Ni4 P2 Ta1 (P4₂/mnm) by DFT (r2SCAN) → density ρ 9.85 g/cm3, energy relative to competing phases 2 meV/atom, cohesive energy 5.36 eV atom⁻¹, DOS(E_F) 0.62 per eV per atom
3R-MoS2 (R3m), sheet, 3 layers by PET-OMat-S+D3(BJ) (machine-learned potential) → cleavage energy 0.50 J m⁻²
Ge7 La1 Os2 (Cmmm) by DFT (r2SCAN) → net spin moment 0.00 μB per atom
Pd3 Sc2 Te3 (Imm2) by r2SCAN+rVV10 → E_f -0.99 eV atom⁻¹
antifluorite Li2Se (Fm-3m), +0.5% biaxial strain in the (001) plane by GW (G0W0@PBEsol) → calculated energy gap 4.31 eV
LiSiO (P-3m1) by r2SCAN+rVV10 → net spin moment 0.00 μB per atom
La3AgGeSe7 (P63) by DFT (r2SCAN) → density ρ 6.03 g/cm3, energy relative to competing phases -42 meV/atom, cohesive energy 4.64 eV atom⁻¹
Ga1 N1, (0001) in-plane biaxial strain of -2.25% by DFT-LDA → calculated energy gap 2.23 eV [experiment: unstrained Ga1 N1 (wurtzite, P63mc): band gap 3.45 eV (298 K)]